First-principles data

Compound & Symmetry & Method & Result \\
\hline
rhombohedral Ni$_3$CuAl$_3$Si & R3, rhombohedral & r2SCAN meta-GGA & unit cell volume (hexagonal axes) 287.3 Å³; number of formula units Z 3; volume per atom 11.97 Å³ \\
Ag2Ga & P-6m2 & r2SCAN meta-GGA & unit cell volume (Z = 2) 102.5 Å³; volume per atom 17.09 Å³ \\
orthorhombic LaPtGa$_2$ & Cmmm, orthorhombic & rMS-RPBEl & unit cell volume 340.3 Å³; number of formula units Z 4 \\
trigonal Ti$_4$Mo$_2$CN & P$\bar{3}$m1, trigonal & DFT (PBEsol) & unit cell volume (8 atoms) 103.6 Å³ \\
BaSr3S2F4 & Pm & HSE06 hybrid DFT & unit cell volume 218.0 Å³; number of formula units Z 1 \\
rhombohedral Na$_2$Au$_3$Pb & R$\bar{3}$m, rhombohedral & r2SCAN meta-GGA & unit cell volume (hexagonal axes, Z = 3) 403.9 Å³; volume per atom 22.44 Å³ \\
Na2FeIO6 & P21/c & r2SCAN meta-GGA & conventional cell volume 218.2 Å³; number of atoms in the cell 20 \\
monoclinic GeSiO$_4$ & C2, monoclinic & SevenNet-0 (machine-learned potential) & volume of the unit cell 393.5 Å³; number of formula units Z 4; volume per atom 16.40 Å³ \\
Heusler Co2HfSn & Fm-3m & r2SCAN meta-GGA & volume of the unit cell 240.8 Å³; number of atoms in the cell 16; volume per atom 15.05 Å³ \\
orthorhombic Ca$_6$PtAg & Amm2, orthorhombic & DFT (PBEsol) & unit cell volume 496.6 Å³; number of formula units Z 2 \\
Cd3Zn12RuSe16 & I-42m & r2SCAN meta-GGA & volume of the conventional unit cell 1523 Å³; number of formula units Z 2; volume per atom 23.79 Å³ \\
stishovite (SiO2) & P42/mnm & MACE-MPA-0+D3(BJ) (machine-learned potential) & unit cell volume (6 atoms) 47.92 Å³; volume per atom 7.986 Å³ \\